First-principles data

[PBEsol] Ti3Co5 [Cmmm], +1% uniaxial strain along [001]: electronic density of states near the Fermi level (within about 0.2 eV) = 0.660 states/eV per atom, spin polarisation of the electronic states near the Fermi level = -17.42 %, highest spin moment of any atom = 0.457 μB, elastic strain energy = 0.563 meV atom⁻¹, σ (uniaxial, tension positive) = 2.019 GPa
[r2SCAN+rVV10] FrAs2Se4 [P-1]: V_zz at the Fr nucleus = -12.3 ×10²¹ V/m², η_Q(Fr) = 0.13
[r2SCAN+rVV10] trigonal SiO2(01-11)/hexagonal CdSe(11-20) interface: work of separation = 0.171 J/m^2, d_min (film–substrate) = 2.08 Å, interface dipole potential step ΔV = 0.102 eV
[HSE06+D3] SnH7N3O3 [P21/c]: calculated E_g (direct) = 5.316 eV
[LDA] Ta8Co3Si [P422, no. 89] (remark: doubtful: it includes the strain energy of another functional's geometry): ΔH_mix relative to Ta2Si (I4/mcm) and Ta2Co (I4/mcm) = -2.452 meV atom⁻¹
[HSE06] potassium auride oxide [Pm-3m, no. 221]: ε_inf = 3.67, real part of the refractive index = 1.92, optical birefringence = 0.000, reflectance in the transparent region below the gap = 0.099, electronic dipole polarizability = 15.6 Å³ per formula unit
[r2SCAN] amorphous Zr66Pd21N13 (remark: a learned potential made the glass): mass density (ρ) = 7.357 g/cm^3, ⟨CN⟩ = 11.533, mean bond length = 2.996 Å, formation energy E_f = -0.665 eV/atom
[r2SCAN] Cu2HfTe3 [C2/m, no. 12]: m_h* along b = 0.14 m0, m_h* (25° from c) = 0.74 m0, m_h* at 13° from [101] = 1.1 m0
[r2SCAN + SOC] Ba2AgSi3 [Fddd, no. 70], electrons (remark: The undoped crystal's own electrons and holes change the coefficient by 10 μV/K or more up to 10¹⁹ per cm³ at 300 K, up to 10²⁰ at 600 K and up to 10²⁰ at 900 K, and the second set's often at heavier doping and lower temperature too. Those values hang on the gap, and on giving electrons and holes the same relaxation time. r2SCAN usually makes a gap too narrow): S at carrier concentration 1e+18 cm⁻³ and T = 900 K = -70 uV/K, S at carrier concentration 1e+19 cm⁻³ and T = 900 K = -74 uV/K, S at carrier concentration 1e+20 cm⁻³ and T = 900 K = -105 uV/K, S at carrier concentration 1e+21 cm⁻³ and T = 900 K = -131 uV/K
[r2SCAN] weberite Naples yellow [Ima2, no. 46]: DOS effective mass m_d* of the conduction band = 1.3 m0, effective density of states for electrons at room temperature = 3.8e+19 per cm³, energy difference between the first and second conduction bands = 0.55 eV, effective mass of a hole (m*_h) = 3.1 m0, valence-band density-of-states effective mass = 5.8 m0, VB effective density of states at room temperature = 3.5e+20 per cm³
[r2SCAN] Cs2Cd(SeO3)2 [R-3m, no. 166]: distance to the convex hull = 0.0 meV atom⁻¹, cohesive energy of the solid = 3.63 eV/atom, calculated density = 5.09 g/cm^3
[SevenNet-l3i5 (machine-learned potential)] scandium orthoaluminate [Pm-3m, no. 221]: bulk modulus K = 219 GPa; vs measured: ScAlO3 (GdFeO3-type perovskite, Pnma): bulk modulus 218 GPa (isothermal, from high-pressure compression)
[r2SCAN+rVV10] Ba2OTe [P4/nmm, no. 129], temperature: 600 K: median free path of the heat carriers = 7.2 nm, median heat-carrier speed = 1.8 km/s, median τ of heat-carrying phonons = 4.2 ps
[r2SCAN] Ca3ZnGa3 [C2/m, no. 12]: rigidity modulus = 29.2 GPa, tensile modulus = 72.4 GPa, Poisson's ratio (μ) = 0.24, calculated density = 3.93 g/cm^3, bulk modulus of elasticity = 46.4 GPa, universal anisotropy index (5G_V/G_R + K_V/K_R − 6) = 0.19
[r2SCAN] Y2CoIrB2N2 [P-4m2, no. 115]: absorption cross section per particle volume (C_abs/V) for a small sphere immersed in water, 400 to 700 nm = 17 μm²/μm³, absorption cross section per particle volume (C_abs/V) for a small sphere immersed in water, 700 to 1350 nm = 6.9 μm²/μm³
[r2SCAN with HSE06 band edges] YBO2Se [Cmc2_1, no. 36], B monovacancy (VB) (remark: further charges may be stable): charge-state transition level (+/-) referenced to the VBM = 0.72 eV, charge-state transition level (+/-) under the CBM = 2.56 eV, charge-state transition level (-/3-) referenced to the VBM = 1.93 eV, charge-state transition level (-/3-) under the CBM = 1.35 eV
[r2SCAN] Zr5In [Cmmm, no. 65]: rigidity modulus = 35.9 GPa, tensile modulus = 95.7 GPa, Poisson's ratio (μ) = 0.33, calculated density = 6.94 g/cm^3, bulk modulus of elasticity = 95.9 GPa, universal anisotropy index (5G_V/G_R + K_V/K_R − 6) = 1.4
[BEEF-vdW] UCuSb2 [P4/nmm, no. 129]: E_form = -0.30 eV/atom
[r2SCAN] (100) Fe10AlB3 surface [Fm-3m, no. 225]: surface energy σ = 2.54 J/m^2
[WC] BeCd4SSe4 [Imm2, no. 44]: calculated E_g (direct) = 0.636 eV
[a dielectric-dependent hybrid + SOC] β-Al1.5In0.5O3/β-Al0.25Ga1.75O3 on β-Al1.5In0.5O3(−201) (remark: this method failed a lab check: barrier for holes): valence band offset of the first layer with respect to the second layer = -0.061 eV
[HSE06] PtAg4Sn [C2/m, no. 12]: minimum optical phonon frequency ω_min at the Γ point (imaginary modes negative) = 58.33 1/cm
[r2SCAN] FrK2Ho(PO4)2 [P-3m1]: volume per atom = 15.9 Å3/atom
[r2SCAN] VNi2Ga [Fm-3m, no. 225]: optical constant n at 193 nm = 1.678